{"formula": "RhOF", "sg": "P21/c", "xc": "r2SCAN", "volume of the unit cell (Z = 4) [Å³]": 133.2}
{"formula": "CrIr intermetallic", "sg": "P4/mmm", "xc": "PBEsol", "volume of the unit cell (Z = 1) [Å³]": 25.46, "volume per atom [Å³]": 12.73}
{"formula": "HfZrSe4", "sg": "I-4m2", "xc": "PBE", "volume of the unit cell [Å³]": 320.4, "number of atoms in the cell": 12}
{"formula": "CsCl-type IrAl", "xc": "r²SCAN+SOC", "volume of the unit cell [Å³]": 26.87, "number of formula units Z": 1}
{"formula": "Mn4HgO8 (manganese mercury oxide)", "sg": "C2/m", "xc": "PBE", "volume of the unit cell (Z = 2) [Å³]": 483.6}
{"formula": "MgFeTi2O6 (magnesium iron titanium oxide)", "sg": "R3", "xc": "PBE", "volume of the unit cell (hexagonal axes) [Å³]": 316.5, "number of formula units Z": 3}
{"formula": "TaTiSi4", "sg": "Amm2", "xc": "PBEsol", "volume of the unit cell [Å³]": 171.1, "number of formula units Z": 2}
{"formula": "Co3VSe2S2", "sg": "Cmm2", "xc": "r2SCAN", "volume of the unit cell (Z = 2) [Å³]": 313.1, "volume per atom [Å³]": 19.57}
{"formula": "RbHg3F9 (rubidium mercury fluoride)", "sg": "P6/mmm", "xc": "r2SCAN", "volume of the unit cell [Å³]": 248.4, "number of atoms in the cell": 13}
{"formula": "CaMg15In4 intermetallic", "sg": "P4/mmm", "xc": "r2SCAN", "volume of the unit cell (Z = 1) [Å³]": 462.0}
{"formula": "MoAg2 intermetallic", "sg": "R-3m", "xc": "BEEF-vdW", "volume of the unit cell (hexagonal axes) [Å³]": 155.7, "number of atoms in the cell": 9}
{"formula": "Zr2Se3Te", "sg": "P3m1", "xc": "rVV10", "volume of the unit cell [Å³]": 164.2, "number of formula units Z": 1}
{"formula": "Pt8AgAu intermetallic", "sg": "P2/m", "xc": "PBEsol", "volume of the unit cell (Z = 1) [Å³]": 153.2}
{"formula": "CH3NH3InCl3", "sg": "Pm", "xc": "r²SCAN+rVV10", "volume of the unit cell (Z = 1) [Å³]": 161.5, "volume per atom [Å³]": 13.46}
{"formula": "Lu5Rh4Ge10", "sg": "P4/mbm", "xc": "r2SCAN", "volume of the unit cell (Z = 2) [Å³]": 698.1}
{"formula": "RbTe", "sg": "Pbam", "xc": "MACE-MPA-0+D3(BJ) (machine-learned potential)", "volume of the unit cell [Å³]": 315.2, "number of atoms in the cell": 8}
{"formula": "In3NPAs", "sg": "Cm", "xc": "TPSS", "volume of the unit cell [Å³]": 560.3, "number of atoms in the cell": 24, "volume per atom [Å³]": 23.34}
{"formula": "CsNaAg2Te2 (cesium sodium silver telluride)", "sg": "P-3m1", "xc": "r2SCAN", "volume of the unit cell [Å³]": 187.7, "number of formula units Z": 1, "volume per atom [Å³]": 31.28}
{"formula": "Y3PdZn2", "sg": "P-3m1", "xc": "PBEsol", "volume of the unit cell [Å³]": 128.5, "number of formula units Z": 1}
{"formula": "Au4Se4Br3Cl", "sg": "P1", "xc": "rVV10", "volume of the unit cell (12 atoms) [Å³]": 336.8, "volume per atom [Å³]": 28.07}
{"formula": "Hf4IrPt3Sn4 intermetallic", "sg": "P-43m", "xc": "r2SCAN", "volume of the unit cell (12 atoms) [Å³]": 255.5, "volume per atom [Å³]": 21.29}
{"formula": "Co2AgNi6Cu6 intermetallic", "sg": "Fmm2", "xc": "PBEsol", "volume of the unit cell (Z = 4) [Å³]": 671.0}
{"formula": "Na2CaGeCl6", "sg": "R3", "xc": "r²SCAN+rVV10", "volume of the unit cell (hexagonal axes, 30 atoms) [Å³]": 754.8}
{"formula": "CsTi2SbO6", "sg": "P63", "xc": "r2SCAN", "volume of the unit cell [Å³]": 359.8, "number of atoms in the cell": 20}
{"formula": "La3Hg2Sn4 intermetallic", "sg": "C2/m", "xc": "HSEsol+SOC", "volume of the unit cell (Z = 2) [Å³]": 506.4}
{"formula": "GaAl3P3Sb", "sg": "Amm2", "xc": "HSE06", "volume of the unit cell [Å³]": 358.4, "number of formula units Z": 2}
{"formula": "rhombohedral graphite (carbon)", "xc": "r²SCAN+rVV10", "volume of the unit cell (hexagonal axes, 6 atoms) [Å³]": 52.36}
{"formula": "PbMgS2 (lead magnesium sulfide)", "sg": "Cm", "xc": "rev-vdW-DF2", "volume of the unit cell [Å³]": 191.1, "number of formula units Z": 2}
{"formula": "Fe3CoPtNi", "sg": "P4mm", "xc": "PBEsol", "volume of the unit cell (Z = 1) [Å³]": 71.14}
{"formula": "Ba2YO3F", "sg": "P4/nmm", "xc": "SevenNet-l3i5+D3(BJ) (machine-learned potential)", "volume of the unit cell (14 atoms) [Å³]": 265.6, "volume per atom [Å³]": 18.97}
{"formula": "rutile germanium dioxide", "xc": "rigid-ion Morse (force field)", "volume of the unit cell [Å³]": 56.42, "number of formula units Z": 2, "volume per atom [Å³]": 9.404}
{"formula": "MoP2O7", "sg": "P21", "xc": "r²SCAN+U", "volume of the unit cell [Å³]": 276.2, "number of atoms in the cell": 20, "volume per atom [Å³]": 13.81}